Simulation summary

Ti2NbV2Fe (space group C2/m) by r2SCAN+rVV10 → cell volume V 178.5 Å³, number of formula units Z 2, volume per atom 14.88 Å³
Hf3Pd2NiGaAl2 (space group Amm2) by DFT-PBEsol → cell volume V (Z = 2) 294.4 Å³
Cr3Sn (space group Pm-3n) by DFT-r2SCAN → cell volume V (8 atoms) 107.6 Å³
CaFe2O4-type BaLa2O4 by DFT-r2SCAN → cell volume V (28 atoms) 502.0 Å³
RbLiZnF6 (space group P312) by DFT-HSE06 → cell volume V 143.3 Å³, number of atoms in the cell 9
TaC (space group P-62m) by DFT-HSE06 → cell volume V (6 atoms) 72.08 Å³
Au2Bi2SnSb (space group Pmm2) by DFT-r2SCAN → cell volume V (12 atoms) 329.0 Å³, volume per atom 27.42 Å³
Sn3Ge (space group P-4m2) by SOGGA → cell volume V (4 atoms) 125.2 Å³
zircon-type ZrSiO4 by DFT-PBE → cell volume V 268.7 Å³, number of formula units Z 4
Ti3AlC2 (space group P63/mmc) by DFT-PBEsol → cell volume V 149.2 Å³, number of atoms in the cell 12, volume per atom 12.43 Å³
Pd3Fe (space group C2/m) by DFT-PBEsol → cell volume V 111.8 Å³, number of atoms in the cell 8
BaSr3O4 (space group Cmmm) by DFT-PBEsol → cell volume V (16 atoms) 285.6 Å³
MgSO4 (space group Pmn21) by PET-OMAD-S (machine-learned potential) → cell volume V (12 atoms) 129.1 Å³
Sn2GeCSi4O16 (space group C2) by DFT-PBE → cell volume V (Z = 2) 706.8 Å³, volume per atom 14.73 Å³
PbSiC (space group P-3m1) by DFT-PBEsol → cell volume V (6 atoms) 125.5 Å³
SbSeCl (space group R3m) by rev-vdW-DF2 → cell volume V (hexagonal axes) 255.9 Å³, number of formula units Z 3
Cs2RbMg3H9 (space group R-3m) by DFT-PBEsol → cell volume V (hexagonal axes, Z = 3) 701.9 Å³
ZrPtAg (space group I4mm) by DFT (LDA) → cell volume V (Z = 2) 103.6 Å³
LaIr2Ge2 (space group P4/nmm) by DFT-r2SCAN → cell volume V 187.0 Å³, number of atoms in the cell 10
ordered ZnS0.25Se0.25Te0.5 (space group R3m) by PET-OMat-S (machine-learned potential) → cell volume V (hexagonal axes) 615.7 Å³, number of atoms in the cell 24
ordered NiTe0.25Se0.75S (space group R3) by DFT-r2SCAN → cell volume V (hexagonal axes, 36 atoms) 628.6 Å³
TlCdAsCl6 (space group P312) by DFT (LDA) → cell volume V (Z = 1) 244.9 Å³
CsCl-type LiPd (space group Pm-3m) by PET-MAD-S 1.6 (machine-learned potential) → cell volume V (2 atoms) 26.01 Å³
CaAu5 (space group F-43m) by MACE-MPA-0 (machine-learned potential) → cell volume V 486.9 Å³, number of atoms in the cell 24